DFT results

Q: What does GFN1-xTB (tight binding) give for NiSi₂ (Fm-3m, #225) ([001]–[110] shear strain: +3%)?
A: The elastic strain energy is 0.980 meV per atom and the shear component of the stress tensor is 0.561 GPa.

Q: What does PBE+D3 give for an isolated sheet of Bi₂InSbS₆ (Cm, #8) (number of layers: 1)?
A: The cleavage energy E_cl is 0.37 J m-2.

Task: estimate the r²SCAN (on a learned potential's structures, which DFT didn't relax again where its forces were small, with any size correction from that potential's own relaxations) result for Sr₃YRhO₆ (R-3c, #167) (ion: Cu, by: interstitial, directions: 1).
Answer: Cu interstitial migration barrier 1.01 eV

Q: What does r2SCAN give for Mn₂Fe₂Co₃Ni (P4/mmm, #123)?
A: The ρ is 8.07 g/cc, the energy relative to competing phases is -11 meV per atom, the cohesive energy (E_coh) is 4.58 eV per atom and the total density of states (TDOS) at E_F is 0.15 per eV per atom.

In the lab, MgSe (zinc blende, F-43m) shows a band gap of 4.05 eV (300 K).
Q: What does r2SCAN give for wurtzite MgSe (P63mc)?
A: The calculated smallest valence-to-conduction band gap at the same k-point is 3.358 eV.

Q: What does r2SCAN give for SrLa₂O₄ (Pnma, #62)?
A: The ε_elec from r2SCAN is 4.18.

Task: estimate the r2SCAN result for MnCu (Pmna, #53).
Answer: ρ 7.63 g/cc, cohesive energy (E_coh) 3.64 eV per atom and total density of states (TDOS) at E_F 0.244 per eV per atom

Q: What does PBEsol give for Al8P6SbAs (R3m)?
A: The cell volume per atom is 21.7 Å^3/atom.

Q: What does PBEsol with the coupling to phonons give for Ti₂NbB₂ (P4/mbm, #127)?
A: The electronic specific heat coefficient γ is 12.94 mJ/(mol K²).

Q: What does PET-MAD-S 1.6+D3(BJ) (machine-learned potential) give for an isolated sheet of AgBiPCl (R3m, #160) (3-layer slab)?
A: The cleavage energy E_cl is 0.94 J m-2.

Q: What does r²SCAN+rVV10 give for FeTeBr7 (P1)?
A: The largest local moment is 3.73 μB, the saturation magnetisation μ_0M_s is 0.00 T and the ferromagnetic stabilization energy relative to the lowest competing magnetic order is -6 meV per magnetic atom.

Task: estimate the PBE result for the (0001) surface of V2Mn (P-3m1) (5.2 Å film) (remark: doubtful).
Answer: surface energy σ 2.80 J m-2